crystal, symmetry, method, result
wolframite InO₄Ta, P2/c, G0W0 with the Bethe-Salpeter equation (from r2SCAN), energy of the lowest-lying direct excitonic state at the G₀W₀+BSE level 5.34 eV; computed excitonic binding energy entering the optical bandgap 0.65 eV
normal spinel In₂MgS₄, -, G0W0 with the Bethe-Salpeter equation (from r2SCAN), energy of the lowest-lying direct excitonic state at the G₀W₀+BSE level 2.97 eV